DFT results

Q: What does r²SCAN+rVV10 give for Ti0.85Te0.15O2 glass (remark: a learned potential made the glass)?
A: The specific heat capacity in the harmonic approximation at 100 K is 0.222 kJ/(kg K), the specific heat capacity in the harmonic approximation at 150 K is 0.353 kJ/(kg K), the specific heat capacity in the harmonic approximation at 200 K is 0.459 kJ/(kg K), the specific heat capacity in the harmonic approximation at 250 K is 0.538 kJ/(kg K), the specific heat capacity in the harmonic approximation at 300 K is 0.597 kJ/(kg K) and the specific heat capacity in the harmonic approximation at 400 K is 0.673 kJ/(kg K).

Task: estimate the r2SCAN meta-GGA result for non-crystalline W0.5Ir0.4Au0.1 (remark: a learned potential made the glass; some cells are partly ordered).
Answer: specific heat capacity in the harmonic approximation at 500 K 0.131 kJ/(kg K) and specific heat capacity in the harmonic approximation at 600 K 0.131 kJ/(kg K)